rhombohedral AgCa2Pt3 in R-3m, No. 166
functional: HISS
volume of the conventional unit cell (hexagonal axes): 348.8 Å³
number of formula units Z: 3

tetragonal BaLa2Te5Zn in I4/mcm, No. 140
functional: r2SCAN
cell volume: 1210 Å³
number of formula units Z: 4

monoclinic I8In2Pb in C2/m, No. 12
functional: r2SCAN+rVV10
volume of the unit cell (22 atoms): 969.5 Å³
volume per atom: 44.07 Å³

rhombohedral scandium chloride (ScCl3) in R-3, No. 148
functional: rev-vdW-DF2
volume of the unit cell (hexagonal axes, 24 atoms): 615.4 Å³
volume per atom: 25.64 Å³

Li4Cl3Br in Pm-3m
functional: r2SCAN
unit cell volume: 141.8 Å³
number of atoms in the cell: 8

tetragonal Co4PbSc5 in P4/mmm, No. 123
functional: PBEsol
cell volume V (10 atoms): 164.7 Å³

trigonal GaNaSe2 in P-3m1, No. 164
functional: MS2
volume of the unit cell: 85.71 Å³
number of atoms in the cell: 4

monoclinic C2H6Zn in P21/c, No. 14
functional: r2SCAN+D3(BJ)
remark: doubtful: two programs disagree under rVV10
cell volume: 166.8 Å³
number of formula units Z: 2

tetragonal B2Ru5SiTa2 in P4/mbm, No. 127
functional: r2SCAN
volume of the unit cell: 249.4 Å³
number of atoms in the cell: 20

cubic MgRuSiTi in F-43m, No. 216
functional: r2SCAN
unit cell volume: 226.7 Å³
number of formula units Z: 4

Ta2Nb5 in I4/mmm
functional: vdW-DF
cell volume: 261.4 Å³
number of atoms in the cell: 14

orthorhombic AcAlGeO5 in Pbam, No. 55
functional: r2SCAN
unit cell volume: 388.8 Å³
number of atoms in the cell: 32

FeCo2Ni5 in Cmmm
functional: EAM (force field)
unit cell volume (Z = 2): 176.6 Å³
volume per atom: 11.04 Å³

tetragonal ordered Hf0.5Ti0.5N in P4/nmm, No. 129
functional: PBE
unit cell volume (8 atoms): 86.24 Å³

Ba4Zr2Nb10O17F2 in I4/mmm
functional: r2SCAN
unit cell volume (Z = 2): 995.4 Å³

aluminum (Al)
functional: LDA
cell volume: 63.55 Å³
number of atoms in the cell: 4

Ba2SnPbO6 in P4/mmm
functional: PBEsol
cell volume V (Z = 1): 149.5 Å³
volume per atom: 14.95 Å³

monoclinic Ga2LaSr in P21/m, No. 11
functional: MACE-MPA-0 (machine-learned potential)
unit cell volume: 238.8 Å³
number of atoms in the cell: 8

tetragonal InTa8 in I4/mmm, No. 139
functional: PBEsol
conventional cell volume: 324.6 Å³
number of atoms in the cell: 18
volume per atom: 18.03 Å³

rhombohedral AlO4ScZn in R3m, No. 160
functional: MACE-MPA-0+D3(BJ) (machine-learned potential)
unit-cell volume (hexagonal axes, 21 atoms): 239.0 Å³

Co in P6/mmm
functional: LDA
conventional cell volume: 30.57 Å³
number of atoms in the cell: 3

trigonal BaF6Ta2 in P-31m, No. 162
functional: HSE06
conventional cell volume (9 atoms): 134.7 Å³

Ti4TaRh3 in P4/mmm
functional: PBEsol
volume of the unit cell: 120.3 Å³
number of formula units Z: 1

AuBe5-type HfNi5
functional: r2SCAN
volume of the unit cell: 289.9 Å³
number of formula units Z: 4